* ordered ZnGeSb0.25As1.75 (space group F-43m, no. 216): r²SCAN unit cell volume 1510 Å³, number of atoms in the cell 64, volume per atom 23.59 Å³
* Ca2Ni2Al3 (space group C2/m): r²SCAN unit cell volume (Z = 2) 261.9 Å³
* NbAs2 (space group I4/mmm, no. 139): r2SCAN+rVV10 unit cell volume 99.66 Å³, number of formula units Z 2
* LaNi4Zn (space group Cmmm, no. 65): r²SCAN unit cell volume 173.8 Å³, number of formula units Z 2
* RuWTi2O8 (space group Cm, no. 8): r²SCAN unit cell volume (24 atoms) 291.0 Å³
* La2In2N3F3 (space group Pm, no. 6): r²SCAN unit cell volume (Z = 1) 161.5 Å³
* K2NaSb (space group P63mc, no. 186): GGA-PBEsol unit cell volume 301.9 Å³, number of atoms in the cell 8
* Sr2IrPtN2 (space group Pmmm, no. 47): HISS unit cell volume 110.8 Å³, number of atoms in the cell 6
* SiGe3 (space group P-4m2, no. 115): revPBE unit cell volume 92.87 Å³, number of formula units Z 1
* Fe2GaB2 (space group Cmcm, no. 63): r²SCAN unit cell volume (Z = 4) 196.0 Å³
* Sc6Ni2Sn (space group Immm, no. 71): r²SCAN unit cell volume 738.0 Å³, number of formula units Z 4
* Zr2Pd4ZnAl (space group P-3m1): HSE unit cell volume (Z = 1) 136.1 Å³
* Ta4ZrN5 (space group P-6m2, no. 187): r²SCAN unit cell volume 110.8 Å³, number of formula units Z 1
* cubic ZrO2: GGA-PBE unit cell volume (12 atoms) 133.9 Å³
* Mg2Sc2Ag3 (space group R-3m, no. 166): PET-MAD-S 1.6 (machine-learned potential) unit cell volume (hexagonal axes) 433.3 Å³, number of formula units Z 3
* HfTa2SnSe8 (space group P2/m): r2SCAN+rVV10 unit cell volume 297.1 Å³, number of atoms in the cell 12
* Ga8Sb7P (space group P3m1, no. 156): PET-OMat-S (machine-learned potential) unit cell volume 460.3 Å³, number of formula units Z 1
* MgIn2Se4 (space group P-42m, no. 111): HSE06+D3 unit cell volume 197.4 Å³, number of formula units Z 1
* rocksalt TiC: GGA-PBEsol unit cell volume (Z = 4) 79.40 Å³, volume per atom 9.925 Å³
* NaSbSe2 (space group R3m, no. 160): r²SCAN unit cell volume (hexagonal axes) 314.6 Å³, number of formula units Z 3
* Co7NiGe4 (space group C2/m, no. 12): optPBE-vdW unit cell volume (24 atoms) 281.5 Å³
* AlTi2C (space group Cmmm, no. 65): r²SCAN unit cell volume (Z = 2) 112.8 Å³
* RbKNaAs (space group P63mc, no. 186): GGA-PBEsol unit cell volume (Z = 2) 268.0 Å³
* ordered Mg0.5Cd0.5Co2O4 (space group F-43m, no. 216): CHGNet 0.3.0 (machine-learned potential) unit cell volume (56 atoms) 585.5 Å³, volume per atom 10.46 Å³